Computed values

According to HSE06, monoclinic Ni2Mn3O8 [C2/m, monoclinic] has a conventional cell volume of 257.4 Å³ and a number of atoms in the cell of 26.

At the r2SCAN level, KBrO3 [P213] shows a conventional cell volume (Z = 4) of 379.4 Å³.